r2SCAN+rVV10 with HSE06 band edges gives TcP₃ (100) [Pnma] deposited on MgAl₂C₂ (101̄1) [P3̄m1] an Ev(TcP₃) - Ev(MgAl₂C₂) of 0.763 eV and an Ec(TcP₃) - Ec(MgAl₂C₂) of -0.813 eV.

r2SCAN+rVV10 with HSE06 band edges predicts that YCuO₂ (101̄0) [P6₃/mmc] deposited on Gd₃BiO₃ (001) [C2/m] (remark: 4f levels left out) has an Ev(YCuO₂) - Ev(Gd₃BiO₃) of -2.89 eV and an Ec(YCuO₂) - Ec(Gd₃BiO₃) of 0.417 eV.

r2SCAN+rVV10 with HSE06 band edges gives Ag₂O (110) [Pn3̄m] deposited on CuInSe₂ (110) [I4̄2d] an Ev(Ag₂O) - Ev(CuInSe₂) of -0.243 eV and an Ec(Ag₂O) - Ec(CuInSe₂) of 0.0459 eV.

r2SCAN+rVV10 with dielectric-dependent hybrid r2SCAN band edges predicts that GaAs (110) [F4̄3m] deposited on AlAs (110) [F4̄3m] has an Ev(GaAs) - Ev(AlAs) of 0.68 eV. As measured, the interface of GaAs with AlAs has a valence band offset of 0.5 eV (in size, film, approximate value, MBE grown).

r2SCAN+rVV10 with HSE06 band edges gives InGaP₂ (100) [P4̄m2] [zincblende (110)] deposited on Cu₂GeSe₃ (010) [Cc] an Ev(InGaP₂) - Ev(Cu₂GeSe₃) of -0.59 eV and an Ec(InGaP₂) - Ec(Cu₂GeSe₃) of 0.71 eV.

r2SCAN+rVV10 with dielectric-dependent hybrid r2SCAN band edges gives InAs (110) [F4̄3m] deposited on CdSnAs₂ (110) [I4̄2d] (remark: not checked against measurements) an Ev(InAs) - Ev(CdSnAs₂) of -0.04 eV and an Ec(InAs) - Ec(CdSnAs₂) of 0.06 eV.

r2SCAN+rVV10 with HSE06 band edges gives CaMg₂As₂ (101̄1) [P3̄m1] deposited on GaN (110) [F4̄3m] an Ev(CaMg₂As₂) - Ev(GaN) of 1.61 eV and an Ec(CaMg₂As₂) - Ec(GaN) of 0.451 eV.

r2SCAN+rVV10 with HSE06 band edges predicts that Ca₄Bi₂O (001) [I4/mmm] deposited on ScTaO₄ (111̄) [P2/c] has an Ev(Ca₄Bi₂O) - Ev(ScTaO₄) of 4.71 eV and an Ec(Ca₄Bi₂O) - Ec(ScTaO₄) of -0.162 eV.

r2SCAN+rVV10 with HSE06 band edges predicts that I-42d CuAlSe2(110) on Fd-3m MgSc2S4(110) has an Ev(CuAlSe₂) - Ev(MgSc₂S₄) of 1.26 eV and an Ec(CuAlSe₂) - Ec(MgSc₂S₄) of 0.959 eV.

r2SCAN+rVV10 with HSE06 band edges gives Fm-3m LiF(100) on I23 Bi12SiO20(110) an Ev(LiF) - Ev(Bi₁₂SiO₂₀) of -3.10 eV and an Ec(LiF) - Ec(Bi₁₂SiO₂₀) of 5.38 eV.

r2SCAN+rVV10 with HSE06 band edges gives TiO₂ (100) [P4₂/mnm] deposited on SnO₂ (110) [P4₂/mnm], lattice match 2 an Ev(TiO₂) - Ev(SnO₂) of 0.706 eV and an Ec(TiO₂) - Ec(SnO₂) of 1.23 eV.

r2SCAN+rVV10 with HSE06 band edges gives Li₂S (111) [Fm3̄m] deposited on CaS (100) [Fm3̄m] an Ev(Li₂S) - Ev(CaS) of 0.0166 eV and an Ec(Li₂S) - Ec(CaS) of 0.946 eV.